Crystal & Symmetry & Theory & Result \\
\hline
Mg4SSe2Te & Pmm2 & PBEsol & cell volume 214.4 Å³; number of formula units Z 1 \\
MgZr$_{3}$Pt$_{2}$CuAl$_{2}$ & Amm2 & PET-OMat-S (machine-learned potential) & cell volume V (Z = 2) 323.1 Å³ \\
MgHgO2 & P63/mmc & PET-OMAD-S (machine-learned potential) & unit cell volume 106.2 Å³; number of formula units Z 2 \\
CsCu$_{2}$Cl$_{3}$ & Cmcm & r2SCAN & cell volume V (Z = 4) 619.0 Å³ \\
CdSbGaS$_{4}$ & C2 & SevenNet-0 (machine-learned potential) & cell volume V (Z = 2) 371.2 Å³ \\
BaBeSi$_{2}$O$_{6}$ & P1 & r2SCAN & cell volume (Z = 2) 240.6 Å³ \\
Sc$_{4}$Pd$_{3}$PtBi$_{4}$ & P$\bar{4}$3m & HSE06 & volume of the unit cell 269.6 Å³; number of formula units Z 1 \\
Ag$_{3}$O & P$\bar{3}$1m & r2SCAN & volume of the unit cell 121.9 Å³; number of formula units Z 2; volume per atom 15.24 Å³ \\
YRuSb$_{2}$ & P4/nmm & PET-MAD-S 1.6 (machine-learned potential) & cell volume (Z = 2) 183.7 Å³ \\
D03 Fe$_{3}$Ga & - & PBEsol & unit cell volume (Z = 4) 185.0 Å³ \\
CaSc$_{2}$ZrO$_{6}$ & R$\bar{3}$ & HISS & volume of the unit cell (hexagonal axes, 30 atoms) 399.1 Å³ \\
Ti4Al3 & P6/mmm & SCAN & volume of the unit cell 112.4 Å³; number of atoms in the cell 7 \\
GeSc2Se2Te2 & I-4m2 & revPBE & unit cell volume 387.2 Å³; number of atoms in the cell 14 \\
Ga$_{3}$AlAsSb$_{3}$ & Pmm2 & TPSS & unit cell volume 222.5 Å³; number of formula units Z 1 \\
hafnium tetrabromide (HfBr$_{4}$) & P2/c & PET-OMAD-S+D3(BJ) (machine-learned potential) & conventional cell volume 293.5 Å³; number of atoms in the cell 10 \\
VWO$_{5}$ & I4mm & vdW-DF & conventional cell volume (14 atoms) 239.9 Å³ \\
ZrTa2Fe3 & P4/mmm & PET-OMat-S (machine-learned potential) & unit cell volume (6 atoms) 89.42 Å³ \\
Hf$_{3}$GeO$_{8}$ & Pmmm & SevenNet-0 (machine-learned potential) & conventional cell volume 144.3 Å³; number of atoms in the cell 12 \\
SrIr$_{2}$Ge$_{2}$ & Fmmm & r2SCAN & volume of the unit cell (20 atoms) 380.9 Å³ \\
CdRhH$_{6}$ & R$\bar{3}$ & PBEsol & unit cell volume (hexagonal axes, 24 atoms) 192.8 Å³ \\
Na$_{2}$AgI$_{3}$ & C2/m & PBEsol & volume of the unit cell (Z = 2) 366.0 Å³; volume per atom 30.50 Å³ \\
Sc$_{2}$In$_{2}$GaN$_{5}$ & C2/m & r2SCAN & volume of the unit cell 230.4 Å³; number of formula units Z 2; volume per atom 11.52 Å³ \\
Ag$_{3}$Pt & Pm$\bar{3}$m & EAM (force field) & conventional cell volume (4 atoms) 63.72 Å³ \\
Cd$_{3}$ZnS$_{4}$ & R$\bar{3}$m & SevenNet-l3i5 (machine-learned potential) & unit cell volume (hexagonal axes) 474.5 Å³; number of atoms in the cell 24; volume per atom 19.77 Å³ \\
SrMg$_{6}$Al$_{2}$ & P4/mmm & PET-OMAD-S (machine-learned potential) & unit cell volume 215.5 Å³; number of atoms in the cell 9 \\
La$_{6}$TcO$_{12}$ & R$\bar{3}$ & r2SCAN & conventional cell volume (hexagonal axes) 910.3 Å³; number of atoms in the cell 57 \\
InAu$_{3}$O$_{2}$ & Cmme & r2SCAN & volume of the unit cell 454.9 Å³; number of formula units Z 4 \\
V$_{5}$SiC$_{2}$ & Immm & r2SCAN & volume of the conventional unit cell (Z = 2) 177.1 Å³ \\
In2AlSb2As & P3m1 & PBEsol & volume of the unit cell (Z = 1) 184.2 Å³ \\
HfZr4Se10 & C2/m & rVV10 & cell volume V 779.6 Å³; number of formula units Z 2; volume per atom 25.99 Å³ \\
SnGe$_{5}$Si$_{2}$ & R3m & r2SCAN & volume of the unit cell (hexagonal axes) 565.2 Å³; number of atoms in the cell 24; volume per atom 23.55 Å³ \\
Zn2Sc2S5 & P-3m1 & PET-OMat-S+D3(BJ) (machine-learned potential) & unit cell volume (Z = 1) 166.9 Å³ \\